{"formula": "Ca5Ga4Sn", "sg": "P4/mmm", "xc": "MACE-MPA-0 (machine-learned potential)", "E_form [eV per atom]": -0.49}
{"formula": "La3CAs", "sg": "Pm-3m", "xc": "HSE06", "remark": "doubtful: it includes the strain energy of another functional's geometry", "E_form [eV per atom]": -0.56}
{"formula": "tetragonal ZrTa", "sg": "P4/nmm", "xc": "r2SCAN", "E_form [eV per atom]": 0.10}
{"formula": "cubic CaDyReH6", "sg": "F-43m", "xc": "r2SCAN", "E_form [eV per atom]": -0.64}
{"formula": "tetragonal NaZnSb", "sg": "P4/nmm", "xc": "r2SCAN", "E_form [eV per atom]": -0.41}
{"formula": "triclinic Co3O2(TeO3)", "sg": "P-1", "xc": "r2SCAN+U+rVV10", "E_form [eV per atom]": -1.16}
{"formula": "V5Al4", "sg": "I4/mmm", "xc": "HSE06", "remark": "doubtful: it includes the strain energy of another functional's geometry", "E_form [eV per atom]": -0.25}
{"formula": "orthorhombic VNb6Au", "sg": "Amm2", "xc": "PET-MAD-S 1.6 (machine-learned potential)", "E_form [eV per atom]": -0.04}